Computed values

| Crystal | Symmetry | System | Theory | Remark | Result |
|---|---|---|---|---|---|
| Bi2WO4(TeO3)2 | #15 | substitutional nitrogen on the oxygen site, site 8f at 0.22 -0.0 0.45 | r²SCAN+rVV10 with HSE06 band edges | - | (3+/2+) thermodynamic transition level below the conduction band edge 3.44 eV |
| KTlO2 | #166 | substitutional barium on the potassium site | r²SCAN with HSE06 band edges | further charges may be stable | donor ionization energy (1+/0) 0.03 eV |